Computed values

Calculations on ReSe8Ti3 (space group P-3m1) with r2SCAN+rVV10 yield a unit cell volume of 260.6 Å³ and a number of atoms in the cell of 12.
Calculations on AgBr4CuRb (space group P4/nmm) with MACE-MPA-0 (machine-learned potential) yield a unit cell volume of 504.2 Å³ and a number of atoms in the cell of 14.
Calculations on YSc5Mg6 (space group Immm) with DFT-r2SCAN yield a unit cell volume (Z = 2) of 577.0 Å³.
With DFT-PBEsol, we obtain for CrMnB8 (space group C2/m) a unit cell volume (20 atoms) of 145.2 Å³.
With r2SCAN+rVV10, we obtain for FO2V (space group Pnma) a cell volume V (16 atoms) of 187.8 Å³.
Calculations on Cu4S4Zr (space group I-42m) with DFT-HSE06 yield a unit cell volume of 338.9 Å³, a number of atoms in the cell of 18 and a volume per atom of 18.83 Å³.
Calculations on W3MoS2Se6 (space group Pm) with PBE+D3(BJ) yield a unit cell volume of 231.2 Å³ and a number of atoms in the cell of 12.
With r2SCAN+D3(BJ), we obtain for Cl6GaSc (space group C2) a volume of the conventional unit cell of 389.8 Å³ and a number of formula units Z of 2.
With PET-OMAD-S (machine-learned potential), we obtain for BrClHTl (space group Cm) a unit cell volume of 271.7 Å³ and a number of atoms in the cell of 8.
Calculations on AsBa3Na3Sb2 (space group P-62m) with r2SCAN+rVV10 yield a volume of the unit cell of 301.1 Å³, a number of formula units Z of 1 and a volume per atom of 33.45 Å³.
Calculations on Cd2HgS2Se (space group P3m1) with DFT (LDA) yield a unit cell volume (6 atoms) of 153.2 Å³.
With DFT-PBE, we obtain for Cl6Cs2RbY (space group Fm-3m) a conventional cell volume of 1544 Å³, a number of atoms in the cell of 40 and a volume per atom of 38.61 Å³.